First-principles data

## C4H18Ca2Cl4O8 (#14)
r2SCAN with spin–orbit coupling results
spin splitting of the valence band: 0.00 meV
linear-in-k valence-band spin-splitting parameter: 0.00 eV Å
magnitude of the conduction-band spin splitting: 0.00 meV
spin-splitting parameter α of the conduction band: 0.00 eV Å

## WTe3O12 (#2)
r2SCAN with spin–orbit coupling results
spin splitting of the valence band: 0.00 meV
linear-in-k valence-band spin-splitting parameter: 0.00 eV Å
magnitude of the conduction-band spin splitting: 0.00 meV
spin-splitting parameter α of the conduction band: 0.00 eV Å

## ordered Ba0.5Sr0.5Cl2 (#166)
r2SCAN with spin–orbit coupling results
spin splitting of the valence band: 0.00 meV
linear-in-k valence-band spin-splitting parameter: 0.00 eV Å
magnitude of the conduction-band spin splitting: 0.00 meV
spin-splitting parameter α of the conduction band: 0.00 eV Å

## RbHgCl2F (#11)
r2SCAN with spin–orbit coupling results
spin splitting of the valence band: 0.00 meV
linear-in-k valence-band spin-splitting parameter: 0.00 eV Å
magnitude of the conduction-band spin splitting: 0.00 meV
spin-splitting parameter α of the conduction band: 0.00 eV Å

## Cs3AcSb2O6 (#164)
r2SCAN with spin–orbit coupling results
spin splitting of the valence band: 0.00 meV
linear-in-k valence-band spin-splitting parameter: 0.00 eV Å
magnitude of the conduction-band spin splitting: 0.00 meV
spin-splitting parameter α of the conduction band: 0.00 eV Å

## Ac3Al5SnO14 (#150)
r2SCAN with spin–orbit coupling results
spin splitting of the valence band: 38 meV
linear-in-k valence-band spin-splitting parameter: 0.17 eV Å
magnitude of the conduction-band spin splitting: 0.00 meV

## Sb2OS2 (P4/nmm)
r2SCAN with spin–orbit coupling results
spin splitting of the valence band: 0.00 meV
linear-in-k valence-band spin-splitting parameter: 0.00 eV Å
magnitude of the conduction-band spin splitting: 0.00 meV
spin-splitting parameter α of the conduction band: 0.00 eV Å

## C7H5N3O6 (P-1)
r2SCAN with spin–orbit coupling results
spin splitting of the valence band: 0.00 meV
linear-in-k valence-band spin-splitting parameter: 0.00 eV Å
magnitude of the conduction-band spin splitting: 0.00 meV
spin-splitting parameter α of the conduction band: 0.00 eV Å

## Rb2Cd2PdCl8 (#12)
r2SCAN with spin–orbit coupling results
spin splitting of the valence band: 0.00 meV
linear-in-k valence-band spin-splitting parameter: 0.00 eV Å
magnitude of the conduction-band spin splitting: 0.00 meV
spin-splitting parameter α of the conduction band: 0.00 eV Å

## BaPdMoO6 (P312)
r2SCAN with spin–orbit coupling results
spin splitting of the valence band: 130 meV
magnitude of the conduction-band spin splitting: 4 meV

## Rb2CuRhF6 (#225)
r2SCAN with spin–orbit coupling results
spin splitting of the valence band: 0.00 meV
linear-in-k valence-band spin-splitting parameter: 0.00 eV Å
magnitude of the conduction-band spin splitting: 0.00 meV
spin-splitting parameter α of the conduction band: 0.00 eV Å

## WAs2O8 (#12)
r2SCAN with spin–orbit coupling results
spin splitting of the valence band: 0.00 meV
linear-in-k valence-band spin-splitting parameter: 0.00 eV Å
magnitude of the conduction-band spin splitting: 0.00 meV
spin-splitting parameter α of the conduction band: 0.00 eV Å

## Cs2KTlCl4 (P2/m)
r2SCAN with spin–orbit coupling results
spin splitting of the valence band: 0.00 meV
linear-in-k valence-band spin-splitting parameter: 0.00 eV Å
magnitude of the conduction-band spin splitting: 0.00 meV
spin-splitting parameter α of the conduction band: 0.00 eV Å

## Rb2PoCl6 (Fm-3m)
r2SCAN with spin–orbit coupling results
spin splitting of the valence band: 0.00 meV
linear-in-k valence-band spin-splitting parameter: 0.00 eV Å
magnitude of the conduction-band spin splitting: 0.00 meV
spin-splitting parameter α of the conduction band: 0.00 eV Å

## PbYCuS3 (#62)
r2SCAN with spin–orbit coupling results
spin splitting of the valence band: 0.00 meV
linear-in-k valence-band spin-splitting parameter: 0.00 eV Å
magnitude of the conduction-band spin splitting: 0.00 meV
spin-splitting parameter α of the conduction band: 0.00 eV Å

## RbNa2Sn2Br7 (#44)
r2SCAN with spin–orbit coupling results
spin splitting of the valence band: 5 meV
magnitude of the conduction-band spin splitting: 30 meV
spin-splitting parameter α of the conduction band: 1.0 eV Å